DFT results

TaCu6O8 (space group I422) was studied in HSE06, where its calculated band gap equals 0.0 eV.
Within HSE06, VCr2I6 (space group C2/m) is found to have a calculated band gap of 1.6 eV.
Zn2GeAs3 (space group Cc) was studied in r2SCAN, where its calculated band gap equals 0.0 eV.
Ba6RhSe2Br3 (space group C2/m) was studied in HSE06, where its calculated band gap equals 0.0 eV.
Within HSE06, BiTl2O5 (space group C2/c) is found to have a calculated band gap of 0.0 eV.
Within HSE06, IrRuMgBa3O9 (space group P-3m1) is found to have a calculated band gap of 1.3 eV.
NbO (space group R-3m) (on the lattice of VO) was studied in WC, where its calculated band gap equals 0.0 eV. In the lab, unstrained NbO (phase not stated) shows a band gap of 0 eV (a metal, no gap).
Zn3Au5PdMg3 (space group Imm2) (+0.5% uniaxial strain along [100]) was studied in r2SCAN, where its calculated band gap equals 0.0 eV.
Within PBEsol, AlSc3C4 (space group Immm) is found to have a calculated band gap of 0.0 eV.
VNb2Te4Se2 (space group P3m1) was studied in HSE06, where its calculated band gap equals 0.0 eV.
Cs3HfF7 (space group Cm) was studied in HSE06, where its calculated band gap equals 7.6 eV.
SnAgNaBr6 (space group P312) was studied in HSE06, where its calculated band gap equals 1.8 eV.
Within HSE06, HgBa2O3 (space group R-3m) is found to have a calculated band gap of 3.5 eV.
Y2MgSe4 (space group Ama2) was studied in B3PW91, where its calculated band gap equals 3.4 eV.
Within DD-RSH-CAM, GaInRb2As2O (space group Cm) (at 4 GPa) is found to have a calculated band gap of 2.2 eV.
Within HSE06, C16H38Br2N2O2 (space group P-1) is found to have a calculated band gap of 6.5 eV.